cubic Y6Ag16Al7 in Fm-3m, cubic was studied in r²SCAN, where its principal component of the electric field gradient at the yttrium site equals 5.79 ×10²¹ V/m² and its Y quadrupolar asymmetry parameter ηQ equals 0.00. triclinic ZrS2IBr in P-1, triclinic was studied in r2SCAN+rVV10, where its principal component of the electric field gradient at the zirconium site equals 1.56 ×10²¹ V/m², its Zr quadrupolar asymmetry parameter ηQ equals 0.83, its magnitude of CQ(Zr) equals 6.65 MHz, its highest ν_NQR(Zr) equals 1.81 MHz, its principal component of the electric field gradient at the iodine site equals -27.4 ×10²¹ V/m² and its I quadrupolar asymmetry parameter ηQ equals 0.61. Within r²SCAN, Sr2RhAu3Ga4 in P-4m2 is found to have a principal component of the electric field gradient at the strontium site of 1.05 ×10²¹ V/m², a Sr quadrupolar asymmetry parameter ηQ of 0.08, a magnitude of CQ(Sr) of 7.74 MHz and a highest ν_NQR(Sr) of 1.29 MHz. Within r2SCAN+rVV10, orthorhombic C12H12HoNaO12 in C222_1, orthorhombic is found to have a principal component of the electric field gradient at the sodium site of -0.65 ×10²¹ V/m², a Na quadrupolar asymmetry parameter ηQ of 0.25, a magnitude of CQ(Na) of 1.63 MHz and a highest ν_NQR(Na) of 0.822 MHz.